Computed values

formula & symmetry & theory & remark & result \\
\hline
CuGdEuO$_4$ & I4mm & r2SCAN+U & - & conventional cell volume 179.9 Å³; number of atoms in the cell 14 \\
Co$_5$NiGe$_3$ & P6$_3$/mcm & PBEsol & - & unit-cell volume 202.3 Å³; number of atoms in the cell 18 \\
Cu2CoSiS4 & Pc & HSE06 & not the ground state & volume of the conventional unit cell 291.4 Å³; number of atoms in the cell 16; volume per atom 18.21 Å³ \\
ordered Ge$_{0.75}$Si$_{0.25}$ & P$\bar{4}$m2 & PET-OMat-S (machine-learned potential) & - & cell volume (4 atoms) 91.47 Å³ \\
Tm2SiO5 & P21/c & r2SCAN & - & cell volume 385.9 Å³; number of atoms in the cell 32 \\
Nb$_2$SiN & P4/mmm & PBEsol & - & cell volume V 55.06 Å³; number of atoms in the cell 4 \\
AlMgSrSi$_3$ & P3m1 & PBEsol & - & unit cell volume 117.3 Å³; number of formula units Z 1; volume per atom 19.55 Å³ \\
NiAs-type NiTe & P63/mmc & SevenNet-0 (machine-learned potential) & - & unit cell volume 73.94 Å³; number of formula units Z 2 \\
B2 RuGa & Pm-3m & r2SCAN & - & cell volume V 26.98 Å³; number of formula units Z 1 \\
ordered In$_{0.5}$Ga$_{0.5}$P & Pmm2 & PBEsol & - & volume of the conventional unit cell (4 atoms) 73.67 Å³; volume per atom 18.42 Å³ \\
ordered Si$_{0.5}$Ge$_{0.5}$ & P3m1 & PET-OMat-S (machine-learned potential) & - & unit cell volume (20 atoms) 439.1 Å³ \\
Co2As & P-62m & r2SCAN & - & unit cell volume 108.5 Å³; number of formula units Z 3; volume per atom 12.06 Å³ \\
Al8Pb & I4/mmm & PBEsol+D3(BJ) & - & conventional cell volume (Z = 2) 312.1 Å³ \\
filled skutterudite CaOs4Sb12 & Im-3 & r2SCAN & - & unit cell volume (34 atoms) 822.5 Å³ \\
Ga$_4$InSb$_3$As$_2$ & R3m & LDA & - & volume of the conventional unit cell (hexagonal axes) 801.4 Å³; number of formula units Z 3; volume per atom 26.71 Å³ \\
Al$_5$Ni$_3$La$_2$ & Cmc2$_1$ & r2SCAN & - & unit cell volume (40 atoms) 714.4 Å³; volume per atom 17.86 Å³ \\
Al$_{10}$GaInAs$_{12}$ & Amm2 & r2SCAN & - & cell volume 1118 Å³; number of atoms in the cell 48 \\
BiBa$_2$ & I4/mmm & r2SCAN & - & volume of the unit cell (Z = 4) 545.8 Å³ \\
Zr$_3$Sb$_4$ & I4/mmm & PBEsol & - & cell volume V (Z = 2) 316.2 Å³ \\
CuNiRh & P4mm & BEEF-vdW & - & unit cell volume 76.43 Å³; number of formula units Z 2; volume per atom 12.74 Å³ \\
ordered HgS$_{0.8}$Se$_{0.2}$ & I$\bar{4}$m2 & PBEsol+D3(BJ) & - & volume of the conventional unit cell (20 atoms) 510.6 Å³ \\
Pt3Ga & I4/mcm & PET-OMat-S (machine-learned potential) & - & unit cell volume 245.7 Å³; number of formula units Z 4 \\
TiZrHfSe$_6$ & P312 & rVV10 & - & conventional cell volume (9 atoms) 223.2 Å³ \\
ordered Cd$_{0.5}$Zn$_{0.5}$S & P$\bar{4}$m2 & HSE06 & - & cell volume V 90.32 Å³; number of atoms in the cell 4 \\
Na2Be4(B2O5)(BO3)2 & P1 & B3LYP & - & unit cell volume (168 atoms) 1640 Å³; volume per atom 9.760 Å³ \\
Ir3Ge7-type Mo$_3$Sb$_7$ & - & SCAN & - & unit-cell volume 873.6 Å³; number of atoms in the cell 40 \\
Li2SnS3 & C2/m & r2SCAN+rVV10 & - & unit cell volume 431.5 Å³; number of atoms in the cell 24; volume per atom 17.98 Å³ \\
MnS & Fm-3m & LDA & not the ground state & unit cell volume (Z = 4) 117.4 Å³ \\
Nb$_3$TaAsSb$_3$ & Pmm2 & PET-OMat-S (machine-learned potential) & - & unit-cell volume (8 atoms) 165.3 Å³ \\
RhHfGe & P$\bar{6}$2m & PBEsol & - & cell volume 144.3 Å³; number of formula units Z 3 \\
Ir$_3$Co$_3$Cr$_2$ & Fmmm & r2SCAN & doubtful & conventional cell volume 408.8 Å³; number of formula units Z 4 \\
GeSb2B6N6Te & P3 & rev-vdW-DF2 & - & conventional cell volume 249.8 Å³; number of formula units Z 1 \\